Calculated properties

monoclinic N6ScTi5 in C2/m, monoclinic
functional: GFN1-xTB (tight binding)
volume of the conventional unit cell: 222.1 Å³
number of formula units Z: 2

fluorite-type PtSn2
functional: DFT-PBEsol
volume of the unit cell: 269.3 Å³
number of formula units Z: 4
volume per atom: 22.44 Å³

Ba3Bi5O12 in Ia-3d
functional: DFT-r2SCAN
unit cell volume (160 atoms): 2968 Å³

orthorhombic Fe3Ge2MnNi2 in Fmmm, orthorhombic
functional: DFT-r2SCAN
unit cell volume (Z = 4): 384.8 Å³

Sr2PdGe in Amm2
functional: r²SCAN+rVV10
volume of the unit cell (Z = 2): 228.1 Å³
volume per atom: 28.51 Å³

cubic MgOY3 in Pm-3m, cubic
functional: MACE-MPA-0 (machine-learned potential)
cell volume V (5 atoms): 113.8 Å³
volume per atom: 22.75 Å³

Sc3In2 in R-3m
functional: DFT-r2SCAN
unit cell volume (hexagonal axes, Z = 3): 343.6 Å³

Fe2MnPtNi4 in Pmm2
functional: PET-OMat-S (machine-learned potential)
unit cell volume: 96.54 Å³
number of formula units Z: 1

hexagonal BaS6SrZr2 in P-6m2, hexagonal
functional: revPBE
volume of the conventional unit cell: 261.1 Å³
number of formula units Z: 1
volume per atom: 26.11 Å³

monoclinic Br2HIRb4 in P2/m, monoclinic
functional: N12-SX
cell volume V (8 atoms): 333.3 Å³

orthorhombic Ce2Cu5Ni5 in Amm2, orthorhombic
functional: SevenNet-0 (machine-learned potential)
unit cell volume (24 atoms): 344.1 Å³
volume per atom: 14.34 Å³

monoclinic BHgO3Zn in Cm, monoclinic
functional: r²SCAN+rVV10
cell volume V: 342.7 Å³
number of formula units Z: 4
volume per atom: 14.28 Å³